r²SCAN+rVV10 predicts that Ag<sub>4</sub>SbTe<sub>4</sub> in C2/m has an ε<sub>1</sub> at 633 nm of 13 and an imaginary part of the dielectric constant at a wavelength of 633 nm of 15.
r2SCAN gives YMgNi<sub>10</sub> in Pmmm a net magnetization of 0.39 μ_B/atom.
r2SCAN predicts that Ba3Pt2Zn2 in Immm has a g(E<sub>F</sub>) of 0.60 per eV per atom.
HSE06 gives CsTlNiBr<sub>6</sub> in P312 a maximum absolute local magnetic moment on Ni (atomic-sphere integration) of 1.66 μ_B.
r2SCAN gives La<sub>2</sub>Ni<sub>5</sub>Ir<sub>5</sub> in Pmmm a mean net atomic charge of La from Bader analysis of 1.63 e, a mean net atomic charge of Ni from Bader analysis of -0.01 e and a mean net atomic charge of Ir from Bader analysis of -0.64 e.
r²SCAN+D4 gives CsKAs<sub>3</sub> in Fmmm a cell volume per atom of 35.7 Å^3/atom.
r²SCAN+rVV10 gives Cd<sub>2</sub>SrS<sub>3</sub> in Immm a conduction-band effective mass of 0.17 m₀.
HSE06 predicts that Th₂BaS₅ in P2₁/c, no. 14 has a calculated lowest direct bandgap of 2.58 eV.
r²SCAN+D3(BJ) gives ZrMo2VS8 in Pmm2 an electronic density of states near the Fermi level (within about 0.4 eV) of 0.495 states/eV per atom.
PET-OMAD-S (machine-learned potential) predicts that Cu<sub>2</sub>Al<sub>3</sub> in P-3m1 has a G<sub>Hill</sub> of 44.84 GPa, a Hill Young's modulus E<sub>H</sub> of 117.9 GPa, an elastic constant C<sub>11</sub> of 175.8 GPa, an elastic constant C<sub>12</sub> of 83.98 GPa, an elastic constant C<sub>13</sub> of 56.52 GPa and an elastic constant C<sub>33</sub> of 207.2 GPa.
rSCAN gives Ba<sub>2</sub>RuTlO<sub>6</sub> in Fm-3m (fixed Ba<sub>2</sub>RuAlO<sub>6</sub> cell) a net magnetization of 0.30 μ_B/atom.
DD-RSH-CAM predicts that F at the O position in Sn<sub>3</sub>O<sub>4</sub> in P4<sub>2</sub>/mbc (at (x, y, z) = (0.33, 0.83, 0.25), Wyckoff 8g) has a (+/−) defect level above the top of the valence band of 2.11 eV and a (+/−) defect level below the bottom of the conduction band of 0.80 eV.